{"compound": "Nd2Ni2Ga", "space_group": "Immm, #71", "method": "HISS", "remark": "other calculations of this phase find no net moment", "total magnetic moment per formula unit [μB]": 5.99}
{"compound": "Co7Ag", "space_group": "Fm-3m, #225", "method": "r2SCAN+rVV10", "remark": "another spin order may be lower", "total magnetic moment per formula unit [μB]": 13.09}
{"compound": "La5Cu2Sn", "space_group": "I4/mcm, #140", "method": "r2SCAN", "total magnetic moment per formula unit [μB]": 1.15}
{"compound": "Ta3Ru2", "space_group": "R-3m, #166", "method": "PBEsol", "total magnetic moment per formula unit [μB]": 0.00}